crystal & symmetry & theory & d ln M/d ln V & bulk modulus under hydrostatic loading [GPa] \\
\hline
FeRu₄ZnGa₂ & P4/mmm & DFT-r2SCAN & 1.13 & 225 \\